Computed values

Q: What does r²SCAN give for PdPt3 in I4/mmm, no. 139 (remark: metallic, and in good metals electrons carry most of the heat)?
A: The κe (Wiedemann–Franz, 300 K) is 51 W/m-K, the bulk/shear modulus ratio is 3.97, the longitudinal speed of sound is 4.13 km s⁻¹, the vt is 1.79 km s⁻¹, the vm is 2.03 km s⁻¹, the Debye temperature TD is 243 K and the κph,min is 0.70 W/m-K.

Task: estimate the r²SCAN result for Ta4GaAlC2 in P-6m2, no. 187 (remark: metallic, and in good metals electrons carry most of the heat).
Answer: κe (Wiedemann–Franz, 300 K) 46 W/m-K, bulk/shear modulus ratio 1.67, longitudinal speed of sound 5.54 km s⁻¹, vt 3.20 km s⁻¹, vm 3.55 km s⁻¹, Debye temperature TD 436 K and κph,min 1.1 W/m-K

Task: estimate the r²SCAN result for Mg6Al7 in R-3m, no. 166 (remark: metallic, and in good metals electrons carry most of the heat).
Answer: κe (Wiedemann–Franz, 300 K) 76 W/m-K, bulk/shear modulus ratio 2.38, longitudinal speed of sound 6.53 km s⁻¹, vt 3.39 km s⁻¹, vm 3.79 km s⁻¹, Debye temperature TD 423 K and κph,min 1.0 W/m-K

Task: estimate the r²SCAN result for Sc2HfN3 in P-3m1, no. 164 (remark: metallic, and in good metals electrons carry most of the heat).
Answer: κe (Wiedemann–Franz, 300 K) 55 W/m-K, bulk/shear modulus ratio 1.29, longitudinal speed of sound 7.94 km s⁻¹, vt 4.91 km s⁻¹, vm 5.41 km s⁻¹, Debye temperature TD 715 K and κph,min 1.9 W/m-K

Q: What does r²SCAN give for Sc3PtZn2 in P-3m1 (remark: metallic, and in good metals electrons carry most of the heat)?
A: The κe (Wiedemann–Franz, 300 K) is 18 W/m-K, the bulk/shear modulus ratio is 2.21, the longitudinal speed of sound is 4.84 km s⁻¹, the vt is 2.57 km s⁻¹, the vm is 2.87 km s⁻¹, the Debye temperature TD is 326 K and the κph,min is 0.81 W/m-K.

Q: What does r²SCAN give for L21 ScAu2In (remark: metallic, and in good metals electrons carry most of the heat)?
A: The κe (Wiedemann–Franz, 300 K) is 32 W/m-K, the bulk/shear modulus ratio is 4.61, the longitudinal speed of sound is 3.54 km s⁻¹, the vt is 1.45 km s⁻¹, the vm is 1.64 km s⁻¹, the Debye temperature TD is 183 K and the κph,min is 0.50 W/m-K.

Task: estimate the r²SCAN result for TiRhCu2 in I4/mmm, no. 139 (remark: metallic, and in good metals electrons carry most of the heat).
Answer: κe (Wiedemann–Franz, 300 K) 38 W/m-K, bulk/shear modulus ratio 3.02, longitudinal speed of sound 5.52 km s⁻¹, vt 2.65 km s⁻¹, vm 2.98 km s⁻¹, Debye temperature TD 377 K and κph,min 1.1 W/m-K

Task: estimate the r²SCAN result for NbMoN in P4/nmm (remark: metallic, and in good metals electrons carry most of the heat).
Answer: κe (Wiedemann–Franz, 300 K) 52 W/m-K, bulk/shear modulus ratio 1.77, longitudinal speed of sound 7.68 km s⁻¹, vt 4.36 km s⁻¹, vm 4.85 km s⁻¹, Debye temperature TD 624 K and κph,min 1.7 W/m-K

Q: What does r²SCAN give for TiRhIr6 in Fm-3m, no. 225 (remark: metallic, and in good metals electrons carry most of the heat)?
A: The κe (Wiedemann–Franz, 300 K) is 75 W/m-K, the bulk/shear modulus ratio is 1.57, the longitudinal speed of sound is 5.70 km s⁻¹, the vt is 3.34 km s⁻¹, the vm is 3.70 km s⁻¹, the Debye temperature TD is 456 K and the κph,min is 1.2 W/m-K.

Task: estimate the r²SCAN result for V6GeAs in Pm-3, no. 200 (remark: metallic, and in good metals electrons carry most of the heat).
Answer: κe (Wiedemann–Franz, 300 K) 8.1 W/m-K, bulk/shear modulus ratio 2.06, longitudinal speed of sound 6.86 km s⁻¹, vt 3.72 km s⁻¹, vm 4.15 km s⁻¹, Debye temperature TD 524 K and κph,min 1.4 W/m-K

Task: estimate the r²SCAN result for VMo5 in Cmmm, no. 65 (remark: metallic, and in good metals electrons carry most of the heat).
Answer: κe (Wiedemann–Franz, 300 K) 130 W/m-K, bulk/shear modulus ratio 2.23, longitudinal speed of sound 6.58 km s⁻¹, vt 3.49 km s⁻¹, vm 3.90 km s⁻¹, Debye temperature TD 468 K and κph,min 1.2 W/m-K

Task: estimate the r²SCAN result for Y2Ir3Zn in R-3m, no. 166 (remark: metallic, and in good metals electrons carry most of the heat).
Answer: κe (Wiedemann–Franz, 300 K) 13 W/m-K, bulk/shear modulus ratio 2.75, longitudinal speed of sound 4.48 km s⁻¹, vt 2.22 km s⁻¹, vm 2.49 km s⁻¹, Debye temperature TD 284 K and κph,min 0.73 W/m-K

Task: estimate the r²SCAN result for CaV2Ga4 in I4/mmm, no. 139 (remark: metallic, and in good metals electrons carry most of the heat).
Answer: κe (Wiedemann–Franz, 300 K) 22 W/m-K, bulk/shear modulus ratio 1.31, longitudinal speed of sound 5.56 km s⁻¹, vt 3.42 km s⁻¹, vm 3.78 km s⁻¹, Debye temperature TD 439 K and κph,min 1.1 W/m-K

Task: estimate the r²SCAN result for TiZn2Ga in P4/mmm (remark: metallic, and in good metals electrons carry most of the heat).
Answer: κe (Wiedemann–Franz, 300 K) 69 W/m-K, bulk/shear modulus ratio 1.51, longitudinal speed of sound 5.61 km s⁻¹, vt 3.33 km s⁻¹, vm 3.69 km s⁻¹, Debye temperature TD 449 K and κph,min 1.1 W/m-K

Task: estimate the r²SCAN result for BaZn2Al2 in I4/mmm, no. 139 (remark: metallic, and in good metals electrons carry most of the heat).
Answer: carrier thermal conductivity LσT at room temperature calculated with PBEsol 41 W/m-K, bulk/shear modulus ratio 1.72, longitudinal speed of sound 4.43 km s⁻¹, vt 2.54 km s⁻¹, vm 2.82 km s⁻¹, Debye temperature TD 296 K and κph,min 0.66 W/m-K

Q: What does r²SCAN give for FeB-type YNi (remark: metallic, and in good metals electrons carry most of the heat)?
A: The κe (Wiedemann–Franz, 300 K) is 21 W/m-K, the bulk/shear modulus ratio is 3.52, the longitudinal speed of sound is 4.31 km s⁻¹, the vt is 1.96 km s⁻¹, the vm is 2.20 km s⁻¹, the Debye temperature TD is 241 K and the κph,min is 0.62 W/m-K.